DFT results

Task: estimate the r2SCAN shifted to the HSE06 gap result for triclinic LiPuO$_2$(PO$_4$) (P$\bar{1}$).
Answer: long-wavelength limit of the optical refractive index n$_∞$ 1.83, electronic dielectric constant 3.35, RI at 589 nm 1.88, long-wavelength refractive-index anisotropy 0.076, birefringence at 589 nm 0.064 and Abbe no. 19

Q: What does r2SCAN+U shifted to the HSE06 gap give for triclinic MgFeF$_6$ (P$\bar{1}$)?
A: The long-wavelength limit of the optical refractive index n$_∞$ is 1.69, the electronic dielectric constant is 2.87, the RI at 589 nm is 1.79, the long-wavelength refractive-index anisotropy is 0.248, the birefringence at 589 nm is 0.346 and the photon energy at which the direct absorption coefficient reaches 1 μm⁻¹ is 2.99 eV.

Task: estimate the r2SCAN+rVV10 shifted to the HSE06 gap result for C9H17NO6 (P21).
Answer: long-wavelength limit of the optical refractive index n$_∞$ 1.59, electronic dielectric constant 2.53, RI at 589 nm 1.60, long-wavelength refractive-index anisotropy 0.044, birefringence at 589 nm 0.046 and Abbe no. 69

Q: What does r2SCAN+U+rVV10 shifted to the HSE06 gap give for monoclinic NaMnBr$_4$ (C2/c)?
A: The long-wavelength limit of the optical refractive index n$_∞$ is 2.17, the electronic dielectric constant is 4.73, the RI at 589 nm is 2.31, the long-wavelength refractive-index anisotropy is 0.215, the birefringence at 589 nm is 0.876 and the photon energy at which the direct absorption coefficient reaches 1 μm⁻¹ is 1.63 eV.